Q: What does r²SCAN with HSE06 band edges give for aluminum incorporated on the silicon sublattice in tetragonal Be2SnSiAs4 in #82 (growth conditions most conducive to defect formation)?
A: The ΔHf (EF = E_VBM + Eg/2) is -0.18 eV.